First-principles data

4H-SiC/amorphous Mg0.8Si0.2O1.03N0.11 interface
functional: r²SCAN with hybrid band edges
remark: a learned potential made the glass
valence-band offset (4H-SiC minus Mg0.8Si0.2O1.03N0.11): 1.834 eV

crystalline HfScN2 on amorphous Al2O3 with 4.5 O/nm² between them
functional: r²SCAN with HSE06 band edges
remark: a learned potential made the glass; doubtful
hole Schottky barrier: 3.593 eV